r2SCAN+rVV10 gives Y₂O₂Se(01-11) surface (P-3m1, trigonal) an E_surf of 0.87 J/m2.

r2SCAN meta-GGA predicts that Y₃Rh₂Sb₃(010) surface (Cmcm, orthorhombic) has an E_surf of 0.76 J/m2.

r2SCAN+rVV10 gives Tl₂Re₃Cl₁₈(001) surface (P1, triclinic) an E_surf of 0.11 J/m2.

DFT (PBEsol) gives Hf₃NbAl₂(11-20) surface (P-3m1, trigonal) (9.5 Å thick) an E_surf of 2.01 J/m2.

r2SCAN meta-GGA predicts that SnSe₅(100) surface (C2/m, monoclinic) has an E_surf of 0.04 J/m2.

r2SCAN+rVV10 predicts that SrIn₂P₂(21-30) surface (P6₃/mmc, hexagonal) has an E_surf of 0.94 J/m2.

r2SCAN meta-GGA gives the (100) surface of SrPd4Bi2 (P42/mnm) (12.3 Å film) an E_surf of 0.71 J/m2.

DFT (PBEsol) predicts that Co₂AgSn₄(10-11) surface (R-3m, rhombohedral) (10.7 Å thick) has an E_surf of 1.05 J/m2.

r2SCAN+SOC gives BaAuSn(11-20) surface (P6₃/mmc, hexagonal) (7.0 Å thick) an E_surf of 0.71 J/m2.

r2SCAN meta-GGA gives CsCeS₂(10-14) surface (R-3m, rhombohedral) an E_surf of 0.35 J/m2.

r2SCAN+rVV10 gives the (001) surface of Ce2BiN (P4/nmm) an E_surf of 0.49 J/m2.

r2SCAN meta-GGA predicts that the (001) surface of Ta2Au (P42/mnm) (ending in half a plane of Ta over Ta6Au5) has an E_surf of 2.44 J/m2.